DFT results

formula & space group & theory & unit-cell volume [Å³] & number of formula units Z \\
\hline
K$_3$O$_6$RbSe$_2$ & #147 & r2SCAN & 239.2 & 1 \\